Calculated properties

1. HfAl8C7 (R-3m): r2SCAN, harmonic, at constant volume constant-volume heat capacity at 298 K (r2SCAN, harmonic approximation) 267 J/(mol K)